Computed values

Q: What does PBE0 give for corundum-type Mg4Ta2O9 (P-3c1)?
A: The electronic permittivity is 3.45.

Task: estimate the r²SCAN+U result for barium iron iridium oxide (Ba3Fe2IrO9) (P-3m1, no. 164).
Answer: formation energy -2.19 eV/atom

Q: What does DFT (r2SCAN) give for intermetallic La4Cu (I4/m, no. 87)?
A: The bulk modulus is 30 GPa.

Q: What does r²SCAN with HSE06 band edges give for a native S interstitial in chalcopyrite CuAlS2 (remark: further charges may be stable)?
A: The zero phonon line (hole capture at charge -1) is 1.96 eV, the relaxation energy (hole capture at charge -1) is 0.64 eV, the emission peak if radiative (hole capture at charge -1) is 1.32 eV and the emission width at 300 K (hole capture at charge -1) is 0.44 eV.

Q: What does r²SCAN+rVV10 give for LaGaO3(001) [Pnma] with a GaP(110) [F-43m] overlayer?
A: The work of separation is 1.47 J/m², the shortest distance across is 1.97 Å and the interface dipole is 1.60 eV.

Task: estimate the r²SCAN with HSE06 band edges result for the Ti3Pd5/3C-SiC(110) interface (remark: this method failed its lab check).
Answer: electron barrier 0.34 eV and hole barrier 1.88 eV

Task: estimate the DFT (r2SCAN) result for the (100) A15 Mo3Os surface (Pm-3n, no. 223).
Answer: surface energy 3.09 J/m2

Q: What does DFT (r2SCAN) give for NaCd(CO3)2 (C2/c, no. 15)?
A: The magnetisation is 0.095 T and the spin polarisation at Fermi level is -100 %.